Values from experiment

Experiment gives Ti0.75Nb0.25H1.94 (powder, dihydride) a Sommerfeld coefficient of 4.7 mJ/(mol K²).

Experiment gives SrCo2P2 a Sommerfeld coefficient of 39.6 mJ/(mol K²).

Experiment gives Sr (fcc) a Sommerfeld coefficient of 3.64 mJ/(mol K²).

Experiment gives Mo0.95Re0.05 (Im-3m, bcc) a Sommerfeld coefficient of 2.2 mJ/(mol K²).

Experiments find that Cu (fcc) has a Sommerfeld coefficient of 0.695 mJ/(mol K²).

Experiments find that CeIn3 (normal state, extrapolated to 0 K) has a Sommerfeld coefficient of 100 mJ/(mol K²).

Experiments find that Sc0.756In0.244 (P63/mmc, D0_19, total, including spin-fluctuation enhancement) has a Sommerfeld coefficient of 22.4 mJ/(mol K²).

Experiments find that LaPd3 (polycrystal) has a Sommerfeld coefficient of 0.28 mJ/(mol K²).

Experiments find that Ti0.92Mo0.05Al0.03 (α' martensite, as-quenched) has a Sommerfeld coefficient of 4.81 mJ/(mol K²).

Experiment gives UNi2 (P63/mmc, hexagonal Laves) a Sommerfeld coefficient of 84.9 mJ/(mol K²).

Experiments find that ZrC (nearly stoichiometric, composition closest to 1:1) has a Sommerfeld coefficient of 0.75 mJ/(mol K²).

Experiment gives CePt5 (approximate, low-temperature value, magnetically ordered state) a Sommerfeld coefficient of 49.98 mJ/(mol K²).

Experiments find that W0.50Re0.50 (P42/mnm, D8b (sigma)) has a Sommerfeld coefficient of 2.69 mJ/(mol K²).

Experiments find that Nb0.803Ta0.197 has a Sommerfeld coefficient of 7.38 mJ/(mol K²).

Experiment gives CeSn2.99 a Sommerfeld coefficient of 69.8 mJ/(mol K²).

Experiments find that Al (fcc) has a Sommerfeld coefficient of 1.36 mJ/(mol K²).

Experiment gives Ni (1 to 19 K) a Sommerfeld coefficient of 7.3 mJ/(mol K²).

Experiments find that Tl (from critical-field curve, assuming parabolic law) has a Sommerfeld coefficient of 1.6 mJ/(mol K²).

Experiments find that CeCu2Si2 (approximate, heavy fermion) has a Sommerfeld coefficient of 1000 mJ/(mol K²).

Experiments find that Ta0.17Nb0.33Hf0.17Zr0.17Ti0.17 has a Sommerfeld coefficient of 7.526 mJ/(mol K²).

Experiments find that Th has a Sommerfeld coefficient of 4.4 mJ/(mol K²).

Experiment gives Cd (hexagonal) a Sommerfeld coefficient of 0.71 mJ/(mol K²).

Experiment gives URu2Si2 (C/T extrapolated to 0 K) a Sommerfeld coefficient of 180 mJ/(mol K²).

Experiments find that Cd has a Sommerfeld coefficient of 0.71 mJ/(mol K²).

Experiments find that Cr has a Sommerfeld coefficient of 1.42 mJ/(mol K²).

Experiment gives Li2Pt3B (P4332, filled β-Mn type) a Sommerfeld coefficient of 7.2 mJ/(mol K²).

Experiment gives ScC (Fm-3m, B1 (NaCl type)) a Sommerfeld coefficient of 6 mJ/(mol K²).

Experiments find that Au has a Sommerfeld coefficient of 0.65 mJ/(mol K²).

Experiments find that V (bcc) has a Sommerfeld coefficient of 9.8 mJ/(mol K²).

Experiments find that CeAl3 (P63/mmc, Ni3Sn type, below 0.3 K) has a Sommerfeld coefficient of 1620 mJ/(mol K²).

Experiments find that PuCoGa5 (tetragonal) has a Sommerfeld coefficient of 95.2 mJ/(mol K²).

Experiments find that Be has a Sommerfeld coefficient of 0.19 mJ/(mol K²).